| Formula | Symmetry | Case | Functional | Remark | Result |
|---|---|---|---|---|---|
| junction between Hg₀.₃₁₂₅Zn₀.₆₈₇₅S₀.₆₂₅Se₀.₃₇₅ and ZnSe₁₋ₓTeₓ (x = 0.125), coherently strained to (001)-oriented GaAs | - | - | HSE06 with spin–orbit coupling | - | electron barrier from the first layer into the second 0.697 eV; hole barrier from the first layer into the second -0.353 eV; calculated first layer's gap 1.727 eV; calculated second layer's gap 2.072 eV |
| MgAuO₂ | Cmmm | negative charge carriers (e⁻) | r²SCAN with spin–orbit coupling | The undoped crystal's own electrons and holes change the coefficient by 10 μV/K or more up to 10²¹ per cm³ at 300 K, up to 10²¹ at 600 K and up to 10²¹ at 900 K, and the second set's often at heavier doping and lower temperature too. Those values, of which some even have their sign reversed, hang on the overlap, and on giving electrons and holes the same relaxation time. r2SCAN can close a real gap. HSE06 gives these bands a gap of 0.37 eV | highest power factor over relaxation time (300 K) 11 ×10¹⁰ W/(m K² s); highest power factor over relaxation time (600 K) 6.4 ×10¹⁰ W/(m K² s); highest power factor over relaxation time (900 K) 0.80 ×10¹⁰ W/(m K² s) |
| Bi₂Te₃(0001)/Na₂Te(111) interface | - | - | r²SCAN+rVV10 | - | work of separation 0.24 J/m²; shortest distance across 3.18 Å |
| YTaFe | P4/nmm | - | r²SCAN | - | interband ε2 (3 eV) 17; interband ε2 (5 eV) 9.4 |